{"formula": "La8IrIn2", "sg": "C2/m", "xc": "DFT-r2SCAN", "volume [Å³ per atom]": 31.8}
{"formula": "Ni2Pd6Cu3", "sg": "No. 2", "xc": "DFT-r2SCAN", "plasma frequency [eV]": 4.50, "rms Fermi velocity [×10⁵ m/s]": 4.25, "resistivity times mean free path [×10⁻¹⁶ Ω m²]": 13.2, "lowest plasma frequency [eV]": 4.07, "highest plasma frequency [eV]": 4.93, "resistivity times mean free path along best axis [×10⁻¹⁶ Ω m²]": 11.3}